DFT results

1. MgPdIn (space group Pnma): DFT-r2SCAN plasma frequency ωp 5.76 eV, rms Fermi velocity ⟨v_F²⟩^(1/2) 8.44 ×10⁵ m/s, resistivity–mean free path product (ρλ) 13.4 ×10⁻¹⁶ Ω m², ħω_p,min 5.26 eV, plasma frequency along the direction where it is highest 6.49 eV, product of resistivity and electron mean free path along the most favourable axis 11.1 ×10⁻¹⁶ Ω m²